{"formula": "BaPr₄Cu₄", "sg": "Immm", "xc": "r2SCAN+rVV10", "unit-cell volume (18 atoms) [Å³]": 492.7, "volume per atom [Å³]": 27.37}
{"formula": "BaZn₃", "sg": "R3̄m", "xc": "r2SCAN", "volume of the conventional unit cell (hexagonal axes) [Å³]": 293.0, "number of formula units Z": 3}